Pt2Ge3Se5 [R-3m, No. 166] was studied in MACE-MPA-0 (machine-learned potential), where its mean atomic volume equals 20.9 Å3/atom. Within HISS, a Nb-for-Ti substitution (Nb_{Ti}) (site 1 of 3) in Ti5Sn2 [C2/m, No. 12] (1 in 20) is found to have an electronic density of states near the Fermi level (within about 0.4 eV) of 0.595 states/eV per atom. Within optB86b-vdW, TiS3 [P21/m] is found to have an energy cost of exfoliation per unit area (ΔE_exf) of 25.6 meV/Å^2. Within r²SCAN, CaHfPt2 [P4/mmm, No. 123] is found to have a 450 nm reflectance of 38 %, a 550 nm reflectance of 51 %, a 633 nm reflectance of 61 % and a 650 nm reflectance of 62 %. Within r²SCAN, IrPdP [P4/nmm] is found to have an Ir 5d partial density of states at the Fermi level per eV per Ir atom of 0.090, a Pd 4d partial density of states at the Fermi level per eV per Pd atom of 0.19 and a P 3p partial density of states at the Fermi level per eV per P atom of 0.12. CsYb2I5 [Cmcm, No. 63] was studied in HSE, where its theoretical minimum direct band gap equals 3.35 eV, its theoretical band gap with SOC equals 2.73 eV, its mass per unit volume equals 4.95 g/cm³ and its energy relative to competing phases equals 12 meV/atom. Within r²SCAN, Y2MnIr2 [Immm, No. 71] is found to have a max. atomic-sphere spin moment ms of 3.87 Bohr magnetons. Within r²SCAN, the (11-20) surface plane of Co4Ge [R-3m, No. 166] is found to have a surface formation energy of 1.83 J/m^2. Within r2SCAN+rVV10, Y5GaTe4 [I4/m, No. 87] is found to have a compression modulus of 64 GPa. Within r2SCAN+rVV10, PtTe2 on WSe2 is found to have an Eb of 15.7 meV/Å^2, a d_interlayer of 3.65 Å and an interfacial dipole of -0.00941 eV. A Mg antisite on the Ga site (Mg_{Ga}) in MgGaF5 [C222_1, No. 20] was studied in r2SCAN with HSE06 band edges (remark: further charges may be stable), where its number of unpaired electrons in the 0 charge state equals 1 and its number of unpaired electrons in the -1 charge state equals 0.00. Within r²SCAN, ZrPtAl [P-62m, No. 189] is found to have a mean Bader atomic volume of zirconium of 13.9 Å^3, a mean Bader atomic volume of platinum of 31.4 Å^3 and a mean Bader atomic volume of aluminum of 7.9 Å^3. Within SCAN, Sc3TiO [Pm-3m, No. 221] (on the lattice of Sc3SnO) (remark: doubtful: differences from other cells or methods may come from unequal k-meshes, smearings or other settings) is found to have a max. atomic spin moment ms of 1.409 Bohr magnetons. Within r2SCAN+rVV10 with HSE06 band edges, a Te antisite on the Se site (Te_{Se}) in Ge2TeSe [R3m, No. 160] (remark: further charges may be stable) is found to have a (0/2-) thermodynamic transition level above the valence band edge of 0.33 eV and a (0/2-) thermodynamic transition level below the conduction band edge of 0.13 eV. Ba2Ag3Zn2 [Cmcm, No. 63] was studied in r²SCAN, where its absorption cross section per unit volume of a small sphere in water from 400 to 700 nm equals 33 μm²/μm³ and its absorption cross section per unit volume of a small sphere in water from 700 to 1350 nm equals 5.2 μm²/μm³. La3Pt2Si3 [Cmcm, No. 63] was studied in r²SCAN (remark: metallic, and in good metals electrons carry most of the heat), where its K/μ equals 2.04, its longitudinal speed of sound equals 4.30 km s⁻¹, its S-wave velocity VS equals 2.34 km s⁻¹, its average speed of sound equals 2.61 km s⁻¹, its Debye temperature (ΘD) equals 272 K and its theoretical minimum κL equals 0.61 W m-1 K-1. Within r2SCAN+U, CuPtTaO6 [P4_2nm, No. 102] is found to have a density of states at the Fermi level of 0.27 per eV per atom. Cs2HgIBr3 [P21/m] was studied in r2SCAN+rVV10, where its hole effective mass along b equals 1.2 m_e, its hole effective mass perpendicular to the bc plane equals 5.3 m_e and its c-axis hole effective mass equals 6.1 m_e. rhombohedral Sb2Te3 [R-3m, No. 166] (-0.8% uniaxial strain along [1-100]) was studied in SCAN+rVV10, where its elastic strain energy equals 0.359 meV/atom and its uniaxial stress σ (positive in tension) equals -0.437 GPa. Mg14HfZr [Pm, No. 6] was studied in r²SCAN, where its stiffness coefficient c44 equals 42.7 GPa, its stiffness coefficient c55 equals 8.2 GPa, its stiffness coefficient c66 equals 25.3 GPa, its stiffness coefficient c15 equals 0.2 GPa, its stiffness coefficient c25 equals 1.0 GPa and its stiffness coefficient c35 equals -1.9 GPa. Within r²SCAN, BaNdReN4 [P2_1/m, No. 11] (remark: 4f levels left out) is found to have a theoretical minimum direct band gap of 2.50 eV, a theoretical band gap with SOC of 2.44 eV and a theoretical minimum direct band gap with spin-orbit coupling of 2.48 eV. Within PET-OMAD-S+D3(BJ) (machine-learned potential), Ag3VSSe3 [R3m] is found to have a lowest zone-center optical phonon frequency (negative if imaginary) of 33.04 1/cm. Within HSE, MgTc2O8 [P-3m1, No. 164] is found to have a theoretical E_gap of 4.65 eV. NiPtF6 [P-31c, No. 163] was studied in r2SCAN+U, where its formation energy relative to the convex hull equals 9 meV/atom, its mass per unit volume equals 6.51 g/cm³ and its energy of formation including the spin-orbit interaction equals -1.867 eV/atom. In the lab, NiPtF6 (LiSbF6 type, R-3) shows a density of 6.35 g/cm³ (powder).